With DFT (r2SCAN), we obtain for Ba<sub>6</sub>SnNb<sub>4</sub>O<sub>18</sub> [R-3m, no. 166] (at 600 K) a lattice thermal conductivity along the a axis of 2.0 W/mK, a b-direction phonon thermal conductivity k<sub>ph</sub> of 2.0 W/mK and a lattice thermal conductivity along the c axis of 1.4 W/mK.
Calculations on K<sub>3</sub>Na<sub>3</sub>SnBr<sub>8</sub> [R-3m, no. 166] with r2SCAN+rVV10 shifted to the HSE06 gap yield a RI (long-wavelength limit) of 1.79, an ion-clamped dielectric constant of 3.19, a refractive index at 589 nm of 1.84, a double refraction at long wavelengths of 0.011, a birefringence (λ = 589 nm) of 0.012 and an Abbe no. of 19.